Computed values

DFT-r2SCAN run on TaMoC (space group #14) finished: total spin moment per formula unit = 0.00 μB
DFT-r2SCAN run on Ti2CrRh (space group Fm-3m) finished: magnetic moment = 0.82 μB per formula unit
r2SCAN+rVV10 run on Ag3VSe4 (space group #31) finished: total spin moment = 0.00 μB per formula unit
r2SCANh run on AcCuTeO6 (space group #149) (remark: other calculations of this phase find no net moment) finished: total magnetic moment = 2.00 μB/formula unit